Q: What does derived from HSE06 and from an estimate of the branch point (r2SCAN) give for Mg₂Zn₂InNS₄ [#29]?
A: The shifted BPE referenced to the bottom of the conduction band is 0.39 eV.